{"formula": "orthorhombic In₄SrSe₇", "sg": "Pmn2₁", "xc": "r²SCAN+rVV10", "convex hull distance ΔE_hull [meV per atom]": 67, "cohesive energy of the solid [eV per atom]": 3.54, "density [g/cm^3]": 5.01}
{"formula": "monoclinic TiLaF₇", "sg": "P2₁/c", "case": "(100) slab, F-terminated, with TiF₄ beneath", "xc": "r²SCAN", "half the trace of the surface stress tensor (tensile positive) [N/m]": 0.8}
{"formula": "triclinic AlCuCOCl₄", "sg": "P-1", "case": "(001) slab, terminated by 2 Cl, with CuAlCO beneath", "xc": "r²SCAN+rVV10", "half the trace of the surface stress tensor (tensile positive) [N/m]": 0.0}
{"formula": "monoclinic Sb₃O₄F", "sg": "P2/c", "xc": "r²SCAN", "electron effective mass me* at 14° from c [m_e]": 0.80, "electron effective mass along b [m_e]": 0.94, "CB effective mass me* at 14° from the a* direction [m_e]": 1.6}
{"formula": "monoclinic Zn₆Fe₂Mn", "sg": "C2/m", "xc": "r²SCAN", "μ_Mn [Bohr magnetons]": 3.56, "μ_Fe [Bohr magnetons]": 2.70}
{"formula": "SrLa2SnO", "sg": "P4/mmm", "xc": "r²SCAN+rVV10", "imaginary part of the dielectric constant due to interband transitions at 3 eV": 10, "imaginary part of the dielectric constant due to interband transitions at 5 eV": 6.0}
{"formula": "KLaGa2I6", "sg": "R3", "xc": "r²SCAN+rVV10", "theoretical lowest direct bandgap [eV]": 2.16, "theoretical Eg^SOC [eV]": 2.03}
{"formula": "cubic CoNb", "sg": "Pm-3m", "xc": "r²SCAN, at 300 K with vibrations", "V(300 K) from r2SCAN with phonon contributions [Å³/atom]": 14.72}
{"formula": "monoclinic Fe₃NiO₅F", "sg": "C2", "xc": "r²SCAN+U", "density [g/cm^3]": 5.26, "E_hull (compound itself excluded from the hull) [meV per atom]": 29}
{"formula": "trigonal Cs₃As₂Cl₉", "sg": "P-3m1", "xc": "r²SCAN+rVV10", "average volume per atom [Å³/atom]": 29}
{"formula": "tetragonal PdLa₅Te₄", "sg": "I4/mmm", "xc": "r²SCAN+rVV10", "lightness (L*)": 55, "CIE 1976 a* coordinate": 2, "CIE 1976 b* coordinate": 0.00, "CIELAB chroma": 2}
{"formula": "orthorhombic Mg₂Sn (magnesium stannide)", "sg": "Pnma", "xc": "r²SCAN", "DOS at EF with SOC [per eV per atom]": 0.21}
{"formula": "rhombohedral Sn₃MnNa₃Se₈", "sg": "R-3m", "xc": "r²SCAN+rVV10", "net spin moment [μB per atom]": 0.0}
{"formula": "C8H9BrOS", "sg": "P-1", "xc": "r²SCAN+rVV10", "C11 [GPa]": 19.1, "C12 [GPa]": 5.0, "C13 [GPa]": 10.8, "C22 [GPa]": 19.9, "C23 [GPa]": 12.7, "C33 [GPa]": 19.5}
{"formula": "tetragonal CrNiMg₃₀O₃₂", "sg": "P4/mmm", "xc": "r²SCAN+U", "Vzz(Ni) [×10²¹ V/m²]": 0.41, "EFG asymmetry parameter η at the Ni site": 0.00, "absolute value of eQV_zz/h at the nickel nucleus [MHz]": 1.61, "highest pure quadrupole resonance frequency of nickel [MHz]": 0.806, "Vzz(Cr) [×10²¹ V/m²]": -10.5, "EFG asymmetry parameter η at the Cr site": 0.00}
{"formula": "triclinic C₁₀H₇BrClNO", "sg": "P-1", "xc": "r²SCAN+rVV10", "C11 [GPa]": 17.6, "C12 [GPa]": 8.2, "C13 [GPa]": 8.8, "C22 [GPa]": 17.3, "C23 [GPa]": 5.9, "C33 [GPa]": 30.9}
{"formula": "hexagonal Nb₅VN₆", "sg": "P-62m", "xc": "GGA-PBEsol", "incompressibility [GPa]": 340}
{"formula": "monoclinic Bi₃Pt₂Sr₂", "sg": "C2/m", "xc": "r²SCAN+rVV10", "absorption cross section per particle volume (C_abs/V) for a small sphere immersed in water, 400 to 700 nm [μm²/μm³]": 18, "absorption cross section per particle volume (C_abs/V) for a small sphere immersed in water, 700 to 1350 nm [μm²/μm³]": 6.2}
{"formula": "tetragonal CuYOSe", "sg": "P4/nmm", "case": "N_O defect, in the growth that favours it most", "xc": "r²SCAN with HSE06 band edges", "ΔEf(q = 0) with the Fermi energy at the VBM [eV]": 2.81, "ΔEf(q = -1) with the Fermi energy at the VBM [eV]": 2.85}
{"formula": "W(111)/1L-phosphorene", "xc": "r²SCAN+rVV10 with HSE06 band edges", "remark": "the sheet didn't stay whole; this method failed a lab check: a barrier's change between two contacts, against spectra", "n-type SBH [eV]": 0.844, "p-type SBH [eV]": 0.673}
{"formula": "orthorhombic Pd₆Ni₂Fe", "sg": "Fmmm", "xc": "r²SCAN", "net spin moment [μB per atom]": 0.8}
{"formula": "monoclinic CoO₂F₂", "sg": "P2/c", "xc": "r²SCAN+U+rVV10", "C11 [GPa]": 22.5, "C12 [GPa]": 8.7, "C13 [GPa]": 9.1, "C22 [GPa]": 81.1, "C23 [GPa]": 28.4, "C33 [GPa]": 82.8}
{"formula": "fresnoite (TiBa₂Si₂O₈)", "case": "Al_Ti defect, in the growth that favours it most", "xc": "r²SCAN with HSE06 band edges", "remark": "further charges may be stable", "energy of defect formation with the Fermi level at the gap centre [eV]": 1.06}
{"formula": "monoclinic NaH₃Se₂O₆ (sodium trihydrogen selenite)", "sg": "P2₁/c", "xc": "MS2", "formation energy [eV per atom]": -1.0, "experimental value": "formation enthalpy -1316.6 kJ/mol (single crystal, 298.15 K, solution/reaction calorimetry)"}
{"formula": "Sc2In2GaN5", "sg": "R3m", "xc": "TASK", "average electron effective mass [m_e]": 0.44}
{"formula": "HgGeSe", "sg": "Pmn21", "case": "electrons", "xc": "HSE06 + SOC", "absolute Seebeck coefficient S(T = 600 K) at doping level N = 1e+18 cm⁻³ [μV K⁻¹]": -314, "absolute Seebeck coefficient S(T = 600 K) at doping level N = 1e+19 cm⁻³ [μV K⁻¹]": -298, "absolute Seebeck coefficient S(T = 600 K) at doping level N = 1e+20 cm⁻³ [μV K⁻¹]": -126}
{"formula": "cubic Cu₃CaBa₄O₉", "sg": "Pm-3n", "xc": "r²SCAN", "450 nm reflectance [%]": 11, "550 nm reflectance [%]": 9, "633 nm reflectance [%]": 7, "650 nm reflectance [%]": 6}
{"formula": "non-crystalline Si₀.₈₆Mg₀.₁₄O₀.₄₈N₀.₉₂", "xc": "r²SCAN", "remark": "a learned potential made the glass", "static dielectric constant ε0": 7.964}
{"formula": "cubic ZnMg₃O₄", "sg": "P-43m", "case": "at 600 K", "xc": "r²SCAN", "third- to second-order force ratio F3/F2 in percent at classical thermal displacements": 26, "percentage of the inverse lifetime of heat-carrying phonons due to four-phonon collisions": 9, "coherences' conductivity κC as a percentage of total lattice thermal conductivity": 4}
{"formula": "Cu3Zn3In", "sg": "P-3m1", "xc": "r²SCAN", "density [g/cm^3]": 8.36, "E_hull (compound itself excluded from the hull) [meV per atom]": 31, "cohesive energy of the solid [eV per atom]": 2.72, "total DOS at the Fermi energy [per eV per atom]": 0.23}
{"formula": "V5S6", "sg": "P-31c", "xc": "r²SCAN", "shear modulus of elasticity [GPa]": 67.5, "E-modulus [GPa]": 162, "Poisson's ratio ν": 0.20, "density [g/cm^3]": 4.13, "bulk modulus (K) [GPa]": 89.3, "universal anisotropic index": 0.44}
{"formula": "monoclinic ZrInCuS₃", "sg": "P2₁/m", "xc": "r²SCAN", "theoretical lowest direct bandgap [eV]": 0.73}